Formula  Space group  System  Method  Mean relative phonon linewidth at room temperature (BTE, r2SCAN) [%]
Mg6Se5S  C2/m  -  Boltzmann equation in r2SCAN+rVV10  2.82
TlInTe  P21/c  -  Boltzmann equation in r2SCAN+rVV10  7.85
Bi<sub>2</sub>Au<sub>5</sub>Sr<sub>10</sub>Sb<sub>3</sub>  #139  temperature: 300  Boltzmann equation in r2SCAN+rVV10  11.43